First-principles data

NbW<sub>2</sub>Mo<sub>2</sub> (#42) by PBE => cell volume V 327.0 Å³, number of formula units Z 4
NaAuBi (#216) by r2SCAN => unit cell volume 309.4 Å³, number of formula units Z 4